DFT results

With r²SCAN with HSE06 band edges, we obtain for the point defect Sn<sub>Bi</sub> in triclinic BiNbO<sub>4</sub> (on the 2i (0.22, 0.17, 0.13) site) a charge-state transition level (+/-) referenced to the VBM of 2.51 eV and a charge-state transition level (+/-) under the CBM of 1.33 eV.
With HSE06 hybrid DFT, we obtain for the point defect Y<sub>Zr</sub> in zircon (ZrSiO<sub>4</sub>) a defect magnetic moment μ in the q = +1 state of 2 μB, a defect magnetic moment μ in the q = 0 state of 1 μB and a defect magnetic moment μ in the q = -1 state of 0 μB.
Calculations on Cu<sub>3</sub>Ga<sub>3</sub>Al (space group P-3m1, No. 164) with r2SCAN meta-GGA yield a line resistivity at 8 nm linewidth and 300 K (square cross-section, r2SCAN) of 17.8 μΩ-cm.
Calculations on Ba<sub>4</sub>Nb<sub>14</sub>O<sub>23</sub> (space group Cmmm, No. 65) with r2SCAN meta-GGA yield a colour parameter L* of 66, a CIELAB a* of 0.00, a b* coordinate in CIELAB colour space of 9 and a chroma C* of 9.
Calculations on Mn<sub>4</sub>PdNi<sub>5</sub> (space group Pmmm, No. 47) with HSE06 hybrid DFT (remark: doubtful: it relaxed to a cell whose proportions differ from the given one's by over 8%) yield a calculated E<sub>gap</sub> of 0.00 eV.
With DFT (PBEsol), we obtain for Ti4Si3Ge (space group P2/m) (+1.5% uniaxial strain along [100]) a calculated E<sub>gap</sub> of 0.00 eV.
Calculations on positive charge carriers (holes) in Na<sub>2</sub>HgO<sub>2</sub> (space group I4/mmm, No. 139) with HSE06 + SOC yield a S (300 K, doping 1e+18 cm⁻³) of 720 μV K⁻¹, a S (300 K, doping 1e+19 cm⁻³) of 523 μV K⁻¹, a S (300 K, doping 1e+20 cm⁻³) of 333 μV K⁻¹ and a S (300 K, doping 1e+21 cm⁻³) of 173 μV K⁻¹.
Calculations on MgHfZnGa (space group Pmmm, No. 47) with DFT (PBEsol) yield an average DOS within approximately ±0.2 eV of the Fermi level of 0.336 states/eV per atom, a mean magnitude of the group velocity on the Fermi surface of 6.281 10⁵ m/s, a Hill-averaged shear modulus G<sub>H</sub> of 61.23 GPa, an E<sub>VRH</sub> of 151.4 GPa, a Poisson's ratio (Voigt–Reuss–Hill average) of 0.236 and a longitudinal sound velocity v<sub>l</sub> (polycrystalline) of 4.642 km/s.
With r²SCAN+U+rVV10, we obtain for KMo<sub>2</sub>O<sub>2</sub>Cl<sub>7</sub> (space group C2/c, No. 15) an effective mass of holes at 7° to the ab-plane normal of 6.7 m₀, a hole effective mass along b of 14 m₀ and a m<sub>h</sub> at 7° to [100] of 23 m₀.
Calculations on SrMgAu<sub>2</sub>Ga<sub>2</sub> (space group P-3m1, No. 164) with HSE06 hybrid DFT yield a bulk modulus of 65 GPa.
With HSE06 hybrid DFT, we obtain for W2NbMnLi4O12 (space group P1) a calculated E<sub>gap</sub> of 2.13 eV.
Calculations on YInI<sub>6</sub> (space group C2, No. 5) with r²SCAN+rVV10 yield a d<sub>NN</sub>(In–I) of 2.93 Å and a d<sub>NN</sub>(Y–I) of 3.02 Å.